{"compound": "MgCdZn₂S₄", "space_group": "I4̄2m", "method": "r²SCAN", "cell volume [Å³]": 346.2, "number of atoms in the cell": 16}
{"compound": "Cu₅Zn₄In", "space_group": "P4/mmm", "method": "PBEsol", "volume of the unit cell (Z = 1) [Å³]": 131.0, "volume per atom [Å³]": 13.10}
{"compound": "CaGeSiO₅", "space_group": "C2/c", "method": "r²SCAN", "volume of the unit cell (Z = 4) [Å³]": 346.2}
{"compound": "Li₂MgI₄", "space_group": "Cmmm", "method": "AM05", "unit cell volume (Z = 2) [Å³]": 433.0}
{"compound": "GaTaF₆", "space_group": "Fm3̄m", "method": "PBE0", "cell volume [Å³]": 765.8, "number of atoms in the cell": 32}
{"compound": "L12 ZrIr₃", "method": "vdW-DF-cx", "conventional cell volume [Å³]": 61.41, "number of formula units Z": 1, "volume per atom [Å³]": 15.35}
{"compound": "VNb", "space_group": "Fd3̄m", "method": "MACE-MPA-0 (machine-learned potential)", "unit-cell volume [Å³]": 256.2, "number of formula units Z": 8}
{"compound": "La₄Pt₄SbAs₃", "space_group": "Imm2", "method": "MACE-MPA-0 (machine-learned potential)", "cell volume V [Å³]": 569.5, "number of atoms in the cell": 24}
{"compound": "RaS₂O₇", "space_group": "P1̄", "method": "r²SCAN", "volume of the conventional unit cell [Å³]": 317.6, "number of atoms in the cell": 20}
{"compound": "Rb₂CuCr₄O₁₄·2H₂O", "space_group": "P1̄", "method": "r2SCAN+U", "unit-cell volume [Å³]": 381.0, "number of atoms in the cell": 27}
{"compound": "Zr₂Au₄Ga₃", "space_group": "C2/m", "method": "PET-MAD-S 1.6 (machine-learned potential)", "unit cell volume [Å³]": 331.4, "number of atoms in the cell": 18}
{"compound": "YLuSi₂O₇", "space_group": "C2", "method": "SevenNet-0 (machine-learned potential)", "conventional cell volume [Å³]": 287.1, "number of atoms in the cell": 22}
{"compound": "Zr₃Ru₃Ir₃Al₂In", "space_group": "Imm2", "method": "r²SCAN", "conventional cell volume [Å³]": 383.1, "number of atoms in the cell": 24, "volume per atom [Å³]": 15.96}
{"compound": "(NS₂F₄)(AsF₆)", "space_group": "P1", "method": "r2SCAN+D4", "cell volume V (Z = 1) [Å³]": 203.1}
{"compound": "CoPd2PtTe6", "space_group": "R-3", "method": "MACE-MPA-0 (machine-learned potential)", "cell volume V (hexagonal axes) [Å³]": 710.6, "number of atoms in the cell": 30}
{"compound": "Sr₂Mn₅As₄F₂", "space_group": "P4̄m2", "method": "r²SCAN", "cell volume (13 atoms) [Å³]": 258.4}
{"compound": "InAl₅Sb₆", "space_group": "P3m1", "method": "rev-vdW-DF2", "volume of the conventional unit cell [Å³]": 375.0, "number of formula units Z": 1}
{"compound": "AuZn2Ga", "space_group": "P4/mmm", "method": "HSE06", "cell volume V (Z = 1) [Å³]": 64.89}
{"compound": "Ba₂HfS₄", "space_group": "I4/mmm", "method": "r²SCAN", "unit cell volume (Z = 2) [Å³]": 385.0}
{"compound": "LiMgAs", "space_group": "F4̄3m", "method": "LDA", "cell volume V (Z = 4) [Å³]": 224.4, "volume per atom [Å³]": 18.70}
{"compound": "NbNi6Ga", "space_group": "P-6m2", "method": "LDA", "unit cell volume [Å³]": 89.45, "number of atoms in the cell": 8}
{"compound": "γ-GaSe", "space_group": "R3m", "method": "PBE+D3(BJ)", "unit cell volume (hexagonal axes) [Å³]": 294.4, "number of atoms in the cell": 12, "volume per atom [Å³]": 24.54}
{"compound": "InSb₃S₆", "space_group": "R3m", "method": "HSE06+D3", "unit cell volume (hexagonal axes, 30 atoms) [Å³]": 679.2}
{"compound": "HfIn₂Zn", "space_group": "I4̄m2", "method": "OFR2", "volume of the conventional unit cell (Z = 2) [Å³]": 159.3}